DFT results

InAs channel with an a-Sn0.7La0.3O1.85 dielectric
functional: dielectric-dependent PBE0
remark: a learned potential made the glass; this method failed its lab check
calculated insulator gap: 3.846 eV

Si channel with an a-La0.9Ca0.1O1.45 dielectric
functional: dielectric-dependent PBE0
remark: a learned potential made the glass; this method failed its lab check
calculated insulator gap: 4.762 eV

GaN channel with an a-B0.9Nb0.1O1.6 dielectric
functional: dielectric-dependent PBE0
remark: a learned potential made the glass
calculated insulator gap: 7.964 eV

GaN channel with an a-Y0.7Mg0.3O1.35 dielectric
functional: dielectric-dependent PBE0
remark: a learned potential made the glass
calculated insulator gap: 5.642 eV

InGaP2 channel with an a-HfO2 dielectric
functional: dielectric-dependent PBE0
remark: a learned potential made the glass; this method failed its lab check
calculated insulator gap: 6.232 eV

GaN channel with an a-Ti0.8La0.2O1.9 dielectric
functional: dielectric-dependent PBE0
remark: a learned potential made the glass
calculated insulator gap: 4.832 eV

GaN channel with an a-Si0.7Ti0.3O2 dielectric
functional: dielectric-dependent PBE0
remark: a learned potential made the glass
calculated insulator gap: 7.21 eV

amorphous Ta0.7Ca0.3O1.49N0.37 on GaN
functional: dielectric-dependent PBE0
remark: a learned potential made the glass
calculated insulator gap: 4.607 eV

InSb channel with an a-BeO0.61N0.26 dielectric
functional: dielectric-dependent PBE0
remark: a learned potential made the glass; this method failed its lab check
calculated insulator gap: 6.585 eV

GaN channel with an a-P0.9La0.1O2.4 dielectric
functional: dielectric-dependent PBE0
remark: a learned potential made the glass
calculated insulator gap: 8.620 eV

InAs channel with an a-Ta0.6Zn0.4O1.9 dielectric
functional: dielectric-dependent PBE0
remark: a learned potential made the glass; this method failed its lab check
calculated insulator gap: 5.710 eV

4H-SiC channel with an a-Nb0.9B0.1O2.4 dielectric
functional: dielectric-dependent PBE0
remark: a learned potential made the glass
calculated insulator gap: 5.330 eV